Calculated properties

When V₂O₃H(OH)₂ in C2/m is calculated with r²SCAN, the unit cell volume is 168.6 Å³ and the number of formula units Z is 2. When HgGaAlSe₄ in I4̄ is calculated with HSE06+D3, the cell volume V (14 atoms) is 344.3 Å³ and the volume per atom is 24.59 Å³.